DFT-r2SCAN gives the cesium neodymium cadmium telluride CsNdCdTe3 [Cmcm, no. 63] a unit cell volume (Z = 4) of 957.6 Å³.

DFT-PBEsol gives La12NiAuIn4 intermetallic [P-62m, no. 189] a unit cell volume (18 atoms) of 535.7 Å³.

DFT-r2SCAN gives Na2SnGeF4Br2 [Pm, no. 6] a unit cell volume (10 atoms) of 198.7 Å³.

r2SCAN+rVV10 gives the titanium niobium phosphide Ti3NbP5 [P3m1, no. 156] a unit cell volume of 1139 Å³, a number of formula units Z of 8 and a volume per atom of 15.82 Å³.

DFT-r2SCAN predicts that B2 YAu [Pm-3m] has a unit cell volume (2 atoms) of 46.06 Å³ and a volume per atom of 23.03 Å³.

DFT-r2SCAN gives Cs2Cu(SO4)2·6H2O [P2_1/c, no. 14] a unit cell volume (Z = 2) of 726.6 Å³ and a volume per atom of 11.72 Å³.

DFT-PBEsol gives In4AlP4As [R3m] a unit cell volume (hexagonal axes) of 746.3 Å³, a number of formula units Z of 3 and a volume per atom of 24.88 Å³.

GFN1-xTB (tight binding) predicts that wurtzite gallium monophosphide has a unit cell volume (Z = 2) of 90.16 Å³.

HSE06+D3 gives Te2O2SeS [Pm, no. 6] a unit cell volume of 122.8 Å³ and a number of atoms in the cell of 6.

r2SCAN0 predicts that alpha-elemental terbium has a unit cell volume (2 atoms) of 67.74 Å³.

DFT-PBEsol predicts that CaAlZr6N8 [P3m1] has a unit cell volume of 191.7 Å³ and a number of atoms in the cell of 16.

DFT-r2SCAN gives NaCO3 [R-3c, no. 167] a unit cell volume (hexagonal axes, 30 atoms) of 371.2 Å³.

SevenNet-l3i5 (machine-learned potential) gives HfAu2 intermetallic [I4/mmm, no. 139] a unit cell volume of 112.9 Å³ and a number of atoms in the cell of 6.

DFT-r2SCAN predicts that ordered Hf0.75Ti0.25O2 [P-1, no. 2] has a unit cell volume of 267.8 Å³ and a number of atoms in the cell of 24.

r2SCAN+D4 predicts that AgGeI3 [P3m1, no. 156] has a unit cell volume of 178.9 Å³, a number of formula units Z of 1 and a volume per atom of 35.77 Å³.

r2SCAN+rVV10 predicts that the strontium yttrium selenide Sr3YSe4 [Cmmm, no. 65] has a unit cell volume (16 atoms) of 451.0 Å³ and a volume per atom of 28.19 Å³.

DFT-r2SCAN gives PbAlIO6 [P312] a unit cell volume of 121.1 Å³ and a number of atoms in the cell of 9.

PBE0 predicts that the magnesium mercury zinc telluride MgHg3ZnTe5 [R3m, no. 160] has a unit cell volume (hexagonal axes) of 1010 Å³, a number of atoms in the cell of 30 and a volume per atom of 33.67 Å³.

DFT-HSE06 predicts that the vanadium tantalum carbide VTaC [P2_1/m, no. 11] has a unit cell volume of 73.62 Å³ and a number of formula units Z of 2.

DFT-PBEsol predicts that BaRhIrSn2 intermetallic [I-4m2, no. 119] has a unit cell volume (10 atoms) of 233.4 Å³.

DFT-r2SCAN gives Heusler ZrNi2Ga [Fm-3m] a unit cell volume of 222.7 Å³ and a number of atoms in the cell of 16.

DFT-HSE06 predicts that ordered Ge0.125Si0.875 [P6_3mc, no. 186] has a unit cell volume of 653.1 Å³, a number of atoms in the cell of 32 and a volume per atom of 20.41 Å³.

r2SCAN+U predicts that the titanium vanadium oxide Ti2VO5 [Cmcm, no. 63] has a unit cell volume (32 atoms) of 370.9 Å³ and a volume per atom of 11.59 Å³.

DFT-r2SCAN gives MnFe5Ni6 intermetallic [C2/m, no. 12] a unit cell volume (24 atoms) of 272.9 Å³.

r2SCAN+rVV10 predicts that LiLuMg18Se16S4 [P4/mmm, no. 123] has a unit cell volume (40 atoms) of 792.4 Å³.

SevenNet-0 (machine-learned potential) gives Ti3Pd3GeSi2 [Imm2, no. 44] a unit cell volume of 307.8 Å³ and a number of atoms in the cell of 18.

r2SCAN+SOC predicts that MoAlB MAB phase [Cmcm, no. 63] has a unit cell volume of 138.7 Å³ and a number of atoms in the cell of 12.

PBEsol+D3(BJ) gives PbMg2I3Br3 [Pm, no. 6] a unit cell volume (18 atoms) of 540.0 Å³.

DFT-r2SCAN gives Ca5Pb3 intermetallic [P6_3/mcm, no. 193] a unit cell volume (16 atoms) of 530.4 Å³.

PET-OMat-S (machine-learned potential) predicts that AgSi2As3 [Cc, no. 9] has a unit cell volume (24 atoms) of 553.3 Å³.

MACE-MPA-0 (machine-learned potential) gives Ta2V2CN3 [P3m1, no. 156] a unit cell volume of 79.91 Å³ and a number of atoms in the cell of 8.

DFT-r2SCAN gives the calcium manganese oxide Ca4MnO6 [R-3c, no. 167] a unit cell volume (hexagonal axes, 66 atoms) of 805.9 Å³ and a volume per atom of 12.21 Å³.